Simulation summary

crystal & space group & system & method & remark & result \\
\hline
Co2Ni5Pt5 & C2/m & - & r2SCAN & - & site moments (Co) 2.18 μB \\
Rh$_{5}$Ta$_{4}$Sb$_{5}$(110) surface & I$\bar{4}$ & terminated by half a plane of Sb over Rh & r2SCAN & - & outer atoms move out from slab middle (Sb) -0.17 Å \\
InCu$_{2}$BiSe$_{4}$ & I$\bar{4}$2m & - & r2SCAN+rVV10 & - & nearest neighbours (Cu–Se) 2.42 Å; nearest neighbours (In–Se) 2.61 Å; nearest neighbours (Bi–Se) 2.83 Å \\
Pt$_{5}$IrZr$_{2}$ & Pbam & - & r2SCAN & - & plasma frequency 3.31 eV; rms Fermi velocity 4.00 ×10⁵ m/s; resistivity times mean free path 21.6 ×10⁻¹⁶ Ω m²; lowest plasma frequency 3.09 eV; highest plasma frequency 3.60 eV; resistivity times mean free path along best axis 17.6 ×10⁻¹⁶ Ω m² \\
Hf$_{2}$FeSrN$_{4}$ & Cmcm & - & r2SCAN & - & nearest neighbours (Fe–N) 1.91 Å; nearest neighbours (Hf–N) 2.11 Å; nearest neighbours (Sr–N) 2.56 Å \\
LiTaO3 & - & Ni migration by the interstitial mechanism, rhombohedral, charge +2, unpaired electrons: 2 & RPA+ on HSE06's orbitals & this method missed its lab check & migration barrier (within the (0 0 1) plane) 2.10 eV \\
SnZn$_{2}$PtBa & I4mm & - & HSE06 & - & formation energy -0.56 eV per atom \\
ZnCo$_{3}$Mn$_{5}$Nb$_{3}$ & P3m1 & - & optB88-vdW & - & net magnetic moment 0.09 μB per atom \\
MgTaGe & P4/nmm & - & r2SCAN+SOC & - & formation energy -0.29 eV per atom \\
Pa$_{2}$O$_{2}$SeS$_{2}$ & R$\bar{3}$m & - & r2SCAN+rVV10 shifted to the HSE06 gap & - & calculated onset above band gap 0.05 eV; onset of direct absorption at 10 per μm 1.86 eV; direct absorption at 589 nm 18 per μm; efficiency of an ideal solar cell 0.5 μm thick by direct absorption 30.2 % \\
GaBi$_{25}$O$_{39}$ & P1 & Cl$_{O}$, at (0.16, 1.0, 0.71), Wyckoff 1a & r2SCAN with HSE06 band edges & - & transition level above valence band (+1/-1) 2.85 eV; transition level below conduction band (+1/-1) 0.58 eV \\
BiPd$_{4}$Mg$_{3}$ & R$\bar{3}$m & - & r2SCAN & - & resistivity times mean free path along worst axis 20.5 ×10⁻¹⁶ Ω m² \\
Mn$_{2}$CaNP(100) surface & Cmcm & 5.3 Å thick film & PET-OMat-S (machine-learned potential) & - & surface energy 1.55 J/m² \\
rutile germanium oxide & - & Cl–vacancy pair moving on the O sublattice, q=+3 & r2SCAN & The guest and the vacancy have formal charges of one sign, so they may repel, and be kept together only by the definition & migration barrier (in all three dimensions) 1.84 eV; top of the highest hop in which the guest moves 0.53 eV \\
MnFe5Al4 & P4/mmm & - & LDA & doubtful & lowest optical phonon at the zone centre (negative if imaginary) 111.5 cm⁻¹ \\
2H beta-gallium(II) selenide & - & Sb$_{Se}$, growth conditions most conducive to defect formation & r2SCAN+rVV10 with HSE06 band edges & - & formation energy with Fermi level in mid gap 0.64 eV \\
tetragonal GeO$_{2}$(110)/tetragonal InGaAs$_{2}$(100) [zincblende (110)] interface & - & - & r2SCAN+rVV10 with HSE06 band edges & - & valence offset (film less substrate) -2.98 eV; conduction offset (film less substrate) 0.21 eV \\
NiFeCaP$_{2}$ & I$\bar{4}$m2 & - & r2SCAN & - & shear modulus 61.8 GPa; Young's modulus 142 GPa; Poisson ratio 0.15; density 4.85 g/cm³; hydrostatic bulk modulus 54.5 GPa; universal anisotropy index 2.1 \\
Ir$_{3}$SnBa$_{2}$O$_{12}$ & C2 & - & r2SCAN & - & mean Bader charge (Ba) 1.69 e; mean Bader charge (Sn) 2.56 e; mean Bader charge (Ir) 2.20 e; mean Bader charge (O) -1.04 e \\
rhombohedral lanthanum manganite & - & - & r2SCAN+U & - & wavelength (dip in reflectance) 570 nm; reflectance (dip in reflectance) 2 % \\
InKTe$_{2}$ & I4/mcm & - & HSE06 + spin-orbit coupling & - & undoped Seebeck coefficient (900 K) -492 μV/K \\
strontium indate & R$\bar{3}$m & in the unit cell of SrBi$_{2}$O$_{4}$ & r2SCAN+D3(BJ) & - & Poisson's ratio (Hill average) 0.171 \\
Al$_{3}$BC & R3m & - & r2SCAN & - & bulk modulus 150 GPa \\
Zr$_{3}$SiN & Cmcm & - & r2SCAN & - & plasma frequency 3.24 eV; rms Fermi velocity 3.95 ×10⁵ m/s; resistivity times mean free path 19.7 ×10⁻¹⁶ Ω m²; lowest plasma frequency 2.18 eV; highest plasma frequency 4.37 eV; resistivity times mean free path along best axis 11.5 ×10⁻¹⁶ Ω m² \\